Calculated properties

| Compound | Symmetry | Method | Result | measured |
|---|---|---|---|---|
| monoclinic MnNaBO3 | C2/c | r2SCAN+U | largest atomic moment 4.23 μB; magnetisation 0.00 T; lead of parallel spins over the best other order -35 meV per magnetic atom | - |
| tetragonal Al2ReMo | P4mm | DFT (PBE) | calculated band gap 0.0 eV | - |
| cubic Laves phase lanthanum dialuminide | - | anisotropic Eliashberg theory in PBEsol | superconducting temperature by anisotropic Eliashberg theory 3.0 K | superconducting temperature 3.2 K |
| orthorhombic Rb5S2Cl | Pnma | hybrid DFT (HSE06) | calculated least direct gap 2.47 eV | - |